crystal, space group, system, expt., functional, remark, result
OsSi4P4, P1, -3% uniaxial strain along [010], -, r2SCAN meta-GGA, -, "frequency of the lowest Γ-point optical mode (negative values denote imaginary frequencies) 192.6 1/cm; relative permittivity εr (electronic contribution, averaged over directions) 13.28; long-wavelength index of refraction (isotropic average) 3.644"
CaY₃Pt₄, I4/mmm, -, -, r2SCAN meta-GGA, -, ε2 at 3 eV excluding the intraband (Drude) term 6.2; ε2 at 5 eV excluding the intraband (Drude) term 11
Sr₂MgAl₂, Immm, -, -, r2SCAN meta-GGA, -, hyperbolic window width 0.19 eV; ⟨ε2^inter⟩ (800–2500 nm) 31
KCeIn₂Br₆, R3, -, -, r²SCAN+U, -, mean Bader charge on potassium atoms 0.86 e; mean Bader charge on cerium atoms 1.99 e; mean Bader charge on indium atoms 0.75 e; mean Bader charge on bromine atoms -0.73 e
K6HBr3Cl2, C2/m, -, -, r²SCAN+rVV10 shifted to the HSE06 gap, -, long-wavelength limit of the optical refractive index n∞ 1.59; ε_inf 2.53; n(589 nm) 1.62; birefringence Δn at long wavelengths 0.003; birefringence (λ = 589 nm) 0.003; Abbe value 35
Ti₄Ga₂GeC, P3̄m1, -, -, LAK, doubtful: it includes the strain energy of another functional's geometry, E_form -0.51 eV/atom
ScRhZn, Cmcm, -, -, r2SCAN meta-GGA, -, stiffness matrix element C11 207 GPa; stiffness matrix element C12 102 GPa; stiffness matrix element C13 115 GPa; stiffness matrix element C22 169 GPa; stiffness matrix element C23 87.7 GPa; stiffness matrix element C33 166 GPa
SrLa₂Te₂F₄, I4/mmm, -, -, HSE06 hybrid DFT, -, volume per atom 21.1 Å³ per atom
Hg5S2Te3, I-4m2, "(100) surface, 8.9 Å film", -, HSEsol, "doubtful: the cells may differ in a second way, such as a distortion that only some of them made, so their differences needn't come from the stated change", calculated Eg^dir 1.034 eV
TaHf2Mo3Al2, C2, -, -, rVV10, doubtful: it includes the strain energy of another functional's geometry, E_form -0.13 eV/atom
"Ge/In₀.₁₂₅Al₀.₀₆₂₅Ga₀.₈₁₂₅As₀.₄₃₇₅P₀.₅₆₂₅ heterojunction, strained to GaAs (110)", -, -, -, HSE06 + spin-orbit coupling, this method failed a lab check: barrier for electrons, band offset CBM(second layer) − CBM(first layer) 0.174 eV
CuPuCl₄, C2/c, -, -, r²SCAN+rVV10 shifted to the HSE06 gap, -, "direct-transition absorption onset at α = 1 × 10⁴ cm⁻¹ 3.09 eV; calculated energy difference ΔE (absorption onset minus band gap) 0.08 eV; direct-transition absorption onset at α = 10 × 10⁴ cm⁻¹ 4.04 eV; linear absorption coefficient (direct transitions, 589 nm) 0.00 per μm; photovoltaic efficiency limit of a 0.5 μm film from direct optical transitions 3.4 %"
Sr₂Pt₄Al₅, Fmmm, -, -, r2SCAN meta-GGA, -, g(EF) 0.35 per eV per atom
CaTiGeO₅, C2/c, "bismuth-on-germanium substitution (Bi_Ge), 1 in 4", -, r2SCAN meta-GGA, -, M_tot per cell 1 μ_B; maximum local spin moment 0.282 μ_B
HgTe, F-43m, -, C44 21.2 GPa (300 K), LAK, -, elastic stiffness constant C33 43.7 GPa; elastic stiffness constant C44 19.4 GPa; elastic stiffness constant C66 19.4 GPa
CaInNpCl6, P-31c, -, -, r²SCAN+U, -, distance between the nearest calcium and chlorine atoms 2.74 Å; distance between the nearest neptunium and chlorine atoms 2.77 Å; distance between the nearest indium and chlorine atoms 3.21 Å